DFT results

Calculations on ZrSn in Cmcm with HSE06 yield a cell volume V of 182.2 Å³ and a number of atoms in the cell of 8. With r2SCAN+SOC, we obtain for copper(II) sulphide in P3m1 a cell volume V (Z = 8) of 276.3 Å³.